tetragonal FePbGe (P4/mbm) was studied in MS-PBEl (remark: another spin order may be lower), where its total spin moment equals 2.34 μB/formula unit.
orthorhombic Gd2HfO5 (Pnma) was studied in r²SCAN, where its magnetic moment equals 0.00 μB/formula unit.